Task: estimate the BLYP result for F2 Ge1 Pb2 Te2 (space group P4̄m2, tetragonal).
Answer: hole eff. mass (directional harmonic avg.) 1.386 m_e

Q: What does r2SCAN give for Ba2 Ca1 Li4 P4 Sr1 (space group C2/m, monoclinic) (+1.5% uniaxial strain parallel to [100])?
A: The hole eff. mass (directional harmonic avg.) is 0.339 m_e.